Calculated properties

Task: estimate the PET-MAD-S 1.6 (machine-learned potential) result for orthorhombic ZrW2C2 in Immm.
Answer: V/N 12.9 Å3/atom

Task: estimate the r2SCAN+U+rVV10 result for cubic BiTiO3 in Fd-3m.
Answer: V/N 13.1 Å3/atom

Q: What does r2SCAN+rVV10 give for monoclinic Tl2SnS3 in C2/m?
A: The average QTAIM charge of Tl is 0.62 e, the average QTAIM charge of Sn is 1.55 e and the average QTAIM charge of S is -0.93 e.

Task: estimate the r2SCAN+SOC result for holes in BaPdAs2 in Cmcm (remark: The undoped crystal's own electrons and holes change the coefficient by 10 μV/K or more up to 10²¹ per cm³ at 300 K, up to 10²¹ at 600 K and up to 10²¹ at 900 K, and the second set's often at heavier doping and lower temperature too. Those values, of which some even have their sign reversed, hang on the overlap, and on giving electrons and holes the same relaxation time. r2SCAN can close a real gap).
Answer: absolute Seebeck coefficient S(T = 900 K) at doping level N = 1e+18 cm⁻³ -5 μV/K, absolute Seebeck coefficient S(T = 900 K) at doping level N = 1e+19 cm⁻³ -5 μV/K, absolute Seebeck coefficient S(T = 900 K) at doping level N = 1e+20 cm⁻³ -5 μV/K and absolute Seebeck coefficient S(T = 900 K) at doping level N = 1e+21 cm⁻³ -5 μV/K

Q: What does r2SCAN with HSE06's shift give for amorphous Zn66Hf17Sn17 oxide (remark: a learned potential made the glass)?
A: The refractive index at 633 nm is 2.051.

Task: estimate the r2SCAN meta-GGA result for orthorhombic Ag4Zn3Ga4 in Pmmm.
Answer: Ga 4p orbital occupancy per atom 2.3 and E_F-referenced center of mass of the occupied Ga 4p partial DOS -3.84 eV

Task: estimate the r2SCAN+rVV10 with HSE06 band edges result for interstitial H in LaPS4 in I41/acd (in the growth that favours it most) (remark: further charges may be stable).
Answer: formation energy in the +1 charge state with the Fermi level at the valence band maximum -0.42 eV, formation energy in the 0 charge state with the Fermi level at the valence band maximum 2.10 eV and formation energy in the -1 charge state with the Fermi level at the valence band maximum 4.38 eV

Q: What does r2SCAN meta-GGA give for cubic Yb3Ir4Ge13 in Pm-3n?
A: The DOS at E_F with SOC is 0.97 per eV per atom.

Task: estimate the LDA (VWN) result for hexagonal Cu2Bi in P6_3/mmc (same cell size and shape as Cu2In).
Answer: DOS within ~0.2 eV of E_F 0.348 states/eV per atom

Q: What does r2SCAN+rVV10 with HSE06 band edges give for N on Te's site in Sc2TeSe2 in Immm (in the growth that favours it most)?
A: The formation energy in the 0 charge state with the Fermi level at the valence band maximum is 3.01 eV and the formation energy in the -1 charge state with the Fermi level at the valence band maximum is 3.02 eV.

Task: estimate the r2SCAN+rVV10, against HSE06's band edges result for Cu on Cd's site in AgCd2AlTe4 in I-42m.
Answer: acceptor level above the VBM 0.44 eV and depth of the deepest CTL from the closest band edge 0.44 eV

Task: estimate the r2SCAN+DMFT at 600 K with a fixed double counting result for cubic Co4Ni in P2_13 (double counting: fixed, bands: r2scan, kelvin: 600).
Answer: proportion of states on the magnetic ions at the poorer edge of the DMFT band gap, defined as 0 if the gap is absent or set by a broad band 0.00 % and mean persistent Co moment (DMFT) 0.76 μB

Task: estimate the r2SCAN+rVV10 result for triclinic C17H12FNO in P-1.
Answer: splitting of the top two valence bands 0.00 eV

Q: What does r2SCAN+rVV10 with dielectric-dependent hybrid r2SCAN band edges give for the ZnSe(110) [F-43m]/CdSnP2(110) [I-42d] heterointerface (remark: not checked against measurements)?
A: The VBO (ZnSe − CdSnP2) is -0.67 eV and the CBO (ZnSe − CdSnP2) is 0.79 eV.

Task: estimate the r2SCAN meta-GGA result for hexagonal Ti10Sn3Sb3 in P-62m.
Answer: μ_0M 0.090 T and spin polarization at E_F -1 %

Q: What does r2SCAN+rVV10 give for Cm2Cu2I in P-6m2?
A: The V/N is 24.9 Å3/atom.